With r²SCAN, we obtain for pyrite-type PdN2 (Pa-3) an incompressibility of 68 GPa. With GGA-PBEsol, we obtain for PtAu7 (I4/mmm, #139) a N(E) within ~0.2 eV of E_F of 0.316 states/eV per atom, a Hill-averaged shear modulus G_H of 30.55 GPa, a Hill-averaged Young's modulus of 86.94 GPa, an elastic constant C11 of 212.8 GPa, an elastic constant C12 of 168.3 GPa and an elastic constant C13 of 178.8 GPa. With HSE06 with r²SCAN's spin-orbit shift, we obtain for the 2D heterostructure WTe2/phosphorene a calculated band gap E_g of phosphorene of 1.55 eV and a calculated band gap E_g of WTe2 of 1.14 eV. With r²SCAN+rVV10 with HSE06 band edges, we obtain for Ga vacancy in Ag2InGaTe4 (I-4) (remark: further charges may be stable) an unpaired-spin count for q = 0 of 1, an unpaired-spin count for q = -1 of 0.00 and an unpaired-spin count for q = -3 of 0.00. Calculations on amorphous P–Te (10 at.% P and 90 at.% Te) with r²SCAN+rVV10 (remark: a learned potential made the glass) yield a dens. of 5.58 g/cm^3. With r²SCAN, we obtain for Ir2CaBa7O12 (R32, #155) an average electron effective mass of 5.20 m0. With r²SCAN, we obtain for Ho-123 (Cu3HoBa2O7) a plasma energy ħω_p of 2.17 eV, a root-mean-square Fermi velocity of 3.52 ×10⁵ m/s, an electrical resistivity times electron MFP of 38.9 ×10⁻¹⁶ Ω m², a minimum unscreened plasma frequency of 0.64 eV, a maximum Drude plasma frequency of 3.24 eV and a ρλ along the most favorable axis of 18.9 ×10⁻¹⁶ Ω m². Calculations on N2H5BF4 (C2/c, #15) with r²SCAN+rVV10 yield a distance to the convex hull of 115 meV per atom, a cohesive energy of the solid of 4.12 eV/atom and a mass per unit volume of 2.07 g/cm^3. Calculations on VTi7N8 (Fm-3m, #225) with r²SCAN yield a density of states at the Fermi level of 0.36 per eV per atom. With r²SCAN+rVV10, we obtain for amorphous Ge0.4As0.21Te0.39 (remark: a learned potential made the glass; this method failed its lab check; its conductivities tend to be low) an Allen-Feldman thermal conductivity at 600 K of 0.168 W/(m K). With HSE, we obtain for ZnBe3Se4 (P-43m) a calculated E_g of 3.56 eV. Calculations on the Fe_Ga defect in GaSr2SbO6 (I4/m, #87) with r²SCAN with HSE06 band edges yield a zero-phonon line (ZPL) for electron capture at q = +1 of 2.19 eV, a Franck–Condon shift for electron capture at charge +1 of 0.96 eV, a mean phonon energy ħω for electron capture at q = +1 of 80 meV and a HR factor S, lower limit (e⁻ capture, charge state +1) of 11.9. With r²SCAN+U+rVV10, we obtain for FeCu5Cl12 (P-1, #2) a Fe-site V_zz of 16.6 ×10²¹ V/m² and an EFG asymmetry parameter η at the Fe site of 0.55. Calculations on Ga2AlPd4Sc (P4/mmm, #123) with r²SCAN yield a N(E) within ~0.2 eV of E_F of 0.406 states/eV per atom. With r²SCAN+rVV10, we obtain for AsSe5 (Cm, #8) a density of states at the Fermi level of 0.23 per eV per atom. Calculations on BiPd4Ca2Sb3 (P-4m2, #115) with HSE yield a calculated band-gap energy (incl. SOC) of 0.00 eV.